Simulation summary

crystal & space group & system & measured & theory & result \\
\hline
tetragonal InTe & I4/mcm & - & density = 6.29 g/cm³ (298 K) & r2SCAN meta-GGA & crystallographic density D$_x$ 6.04 g/cm^3 \\
Li$_3$Ga & Fm-3m, no. 225 & - & - & r2SCAN meta-GGA & crystallographic density D$_x$ 2.36 g/cm^3; energy above the lowest-energy combination of other phases 27 meV atom⁻¹; cohesive energy 2.11 eV atom⁻¹; D(E$_F$) 0.37 per eV per atom \\
Sc$_2$W$_3$Os$_2$Ir & P4/mmm, no. 123 & - & - & r2SCAN meta-GGA & crystallographic density D$_x$ 15.78 g/cm^3; cohesive energy 7.29 eV atom⁻¹; D(E$_F$) 0.35 per eV per atom \\
Cm$_2$Mn$_2$Ga & Immm, no. 71 & - & - & r2SCAN meta-GGA & crystallographic density D$_x$ 10.21 g/cm^3; energy above the lowest-energy combination of other phases 73 meV atom⁻¹; cohesive energy 3.57 eV atom⁻¹; D(E$_F$) 0.79 per eV per atom \\
Hf$_3$Zr$_2$Sb$_3$ & P6$_3$/mcm, no. 193 & - & - & r²SCAN+rVV10 & crystallographic density D$_x$ 10.35 g/cm^3; energy above the lowest-energy combination of other phases 71 meV atom⁻¹; cohesive energy 5.67 eV atom⁻¹; D(E$_F$) 0.91 per eV per atom \\
orthorhombic Mn$_3$V$_2$O$_8$ & - & - & - & r²SCAN+U & crystallographic density D$_x$ 4.24 g/cm^3; energy above the lowest-energy combination of other phases -18 meV atom⁻¹ \\
RbCu(SO4)2 & P321 & - & - & r2SCAN meta-GGA & crystallographic density D$_x$ 3.32 g/cm^3; energy above the lowest-energy combination of other phases 57 meV atom⁻¹; cohesive energy 4.15 eV atom⁻¹ \\
NaTiNSe & Pmmn, no. 59 & - & - & r²SCAN+rVV10 & crystallographic density D$_x$ 4.25 g/cm^3; cohesive energy 4.88 eV atom⁻¹ \\
TaRu & P4/mmm & - & density = 14.83 g/cm³ (L1_0) & DFT (PBE) & crystallographic density D$_x$ 14.64 g/cm^3; energy above the lowest-energy combination of other phases -61 meV atom⁻¹; cohesive energy 7.75 eV atom⁻¹; D(E$_F$) 1.02 per eV per atom \\
NaAg(IO$_3$)$_2$ & P2$_1$/c, no. 14 & - & - & r2SCAN meta-GGA & crystallographic density D$_x$ 5.27 g/cm^3; energy above the lowest-energy combination of other phases 11 meV atom⁻¹; cohesive energy 2.98 eV atom⁻¹ \\
CoBe$_2$ & I4/mmm, no. 139 & - & - & DFT (PBE) & crystallographic density D$_x$ 5.04 g/cm^3; energy above the lowest-energy combination of other phases 1 meV atom⁻¹; cohesive energy 4.43 eV atom⁻¹; D(E$_F$) 0.32 per eV per atom \\
Al(OH)3 & R3c & - & Al(OH)3 (P21/c): cohesive energy = 716.42 kcal/mol (enthalpy of atomisation at 298.15 K); Al(OH)3 (bayerite, P21/c): density = 2.53 g/cm³ (298 K) & r2SCAN meta-GGA & crystallographic density D$_x$ 2.70 g/cm^3; energy above the lowest-energy combination of other phases 25 meV atom⁻¹; cohesive energy 4.59 eV atom⁻¹ \\
PdSeS & P21 & - & - & r²SCAN+rVV10 & crystallographic density D$_x$ 5.85 g/cm^3; energy above the lowest-energy combination of other phases 17 meV atom⁻¹; cohesive energy 3.72 eV atom⁻¹ \\
Gd$_2$(CN$_2$)$_3$ & C2/m, no. 12 & - & - & r2SCAN meta-GGA & crystallographic density D$_x$ 4.96 g/cm^3; energy above the lowest-energy combination of other phases -241 meV atom⁻¹; cohesive energy 6.31 eV atom⁻¹ \\
Mn$_2$RuGa & F-43m, no. 216 & - & - & r2SCAN meta-GGA & crystallographic density D$_x$ 8.40 g/cm^3; energy above the lowest-energy combination of other phases -43 meV atom⁻¹; cohesive energy 4.19 eV atom⁻¹; D(E$_F$) 0.34 per eV per atom \\
MoPt$_2$Zn & P4/mmm, no. 123 & NM calculation & - & r2SCAN meta-GGA & crystallographic density D$_x$ 15.61 g/cm^3; cohesive energy 5.06 eV atom⁻¹; D(E$_F$) 0.57 per eV per atom \\